First-principles data

When Mg2Hf3ZrIn6 (space group I4mm, tetragonal) is calculated with GGA-PBEsol, the volume of the conventional unit cell is 511.2 Å³ and the number of formula units Z is 2.
We ran GGA-PBEsol on EuTaS4 (space group C2/c, monoclinic) and found that its cell volume V is 518.3 Å³ and its number of formula units Z is 4.